DFT (PBEsol) run on CoF3 (cobaltic fluoride) in Pm-3m finished: unit cell volume = 52.62 Å³, number of atoms in the cell = 4
r2SCAN meta-GGA run on NaAlS2 in P43212 finished: unit cell volume = 355.4 Å³, number of formula units Z = 4, volume per atom = 22.21 Å³
DFT (PBEsol) run on hafnium niobium tungsten carbide Hf2NbWC3 in P-1 finished: unit cell volume (14 atoms) = 178.2 Å³
PET-OMat-S (machine-learned potential) run on ruthenium aluminum gallium oxide Ru4AlGaO8 in F-43m finished: unit cell volume (56 atoms) = 617.0 Å³
HSE06 hybrid DFT run on lithium lanthanum titanium oxide LiLaTiO4 in I4mm finished: unit cell volume (14 atoms) = 175.7 Å³, volume per atom = 12.55 Å³
r2SCAN meta-GGA run on barium strontium ruthenium oxide Ba2SrRu3O9 in R-3m finished: unit cell volume (hexagonal axes, Z = 3) = 604.6 Å³
r2SCAN+rVV10 run on palladium telluride Pd2Te3 in R-3m finished: unit cell volume (hexagonal axes) = 707.7 Å³, number of formula units Z = 6
DFT (PBE) run on PtNiGeSi in Pm finished: unit cell volume = 114.0 Å³, number of atoms in the cell = 8